Ca3As2 in P-3m1, No. 164 was studied in r2SCAN+rVV10, where its volume equals 28.0 A^3/atom.